First-principles data

Q: What does r2SCAN give for A15 GeMo3?
A: The volume of the unit cell is 120.8 Å³, the number of formula units Z is 2 and the volume per atom is 15.10 Å³.